{"compound": "Pd₂HfGa", "space_group": "P6₃/mmc, no. 194", "method": "DFT-r2SCAN", "resistivity times mean free path along worst axis [×10⁻¹⁶ Ω m²]": 19.5}